DFT results

## cubic GdMnCo4 intermetallic [F-43m]
HSE06 results
remark: not the ground state
unit-cell volume: 356.1 Å³
number of formula units Z: 4

## orthorhombic Ta2GeSi3 [Amm2]
PBEsol results
unit-cell volume: 177.4 Å³
number of formula units Z: 2
volume per atom: 14.79 Å³

## rhombohedral tantalum tungsten nitride Ta2WN3 [R32]
MACE-MPA-0 (machine-learned potential) results
unit-cell volume (hexagonal axes, Z = 3): 188.9 Å³

## tetragonal cesium silver oxide Cs4Ag2O [I4/mmm]
PBE results
unit-cell volume (Z = 2): 683.6 Å³

## orthorhombic Mg3Hf3Cu3ZnIn2 [Imm2]
r2SCAN results
unit-cell volume: 428.3 Å³
number of atoms in the cell: 24

## hexagonal cadmium telluride CdTe [P6_222]
PET-OMAD-S (machine-learned potential) results
unit-cell volume: 182.4 Å³
number of atoms in the cell: 6

## tetragonal calcium iridium oxide Ca2IrO4 [I4/mmm]
OFR2 results
unit-cell volume: 178.1 Å³
number of atoms in the cell: 14

## CuPt-ordered Ga2AsSb [R3m]
PBE results
unit-cell volume (hexagonal axes): 323.6 Å³
number of atoms in the cell: 12

## monoclinic yttrium manganese iridium oxide Y2MnIrO6 [P2_1/c]
r2SCAN results
unit-cell volume: 227.2 Å³
number of atoms in the cell: 20
volume per atom: 11.36 Å³

## tetragonal ordered Rb1.5K0.5S [P-4m2]
PET-MAD-S 1.6 (machine-learned potential) results
unit-cell volume (6 atoms): 225.8 Å³

## tetragonal vanadium silicide VSi2 [I4/mmm]
r2SCAN results
unit-cell volume (6 atoms): 75.30 Å³

## PdNiAu2Sn6 [P21/c]
MACE-MPA-0 (machine-learned potential) results
unit-cell volume: 450.4 Å³
number of formula units Z: 2

## tetragonal lithium gallium hydride LiGaH4 [I4_1]
r2SCAN results
unit-cell volume (24 atoms): 263.8 Å³

## monoclinic Hg3In3As2PSe3 [Cm]
AM05 results
unit-cell volume: 687.3 Å³
number of formula units Z: 2
volume per atom: 28.64 Å³

## hexagonal Mg2PBr [P-6m2]
LDA results
unit-cell volume (4 atoms): 94.09 Å³

## orthorhombic Sr3Mg2In9 intermetallic [Immm]
r2SCAN results
unit-cell volume: 771.4 Å³
number of atoms in the cell: 28
volume per atom: 27.55 Å³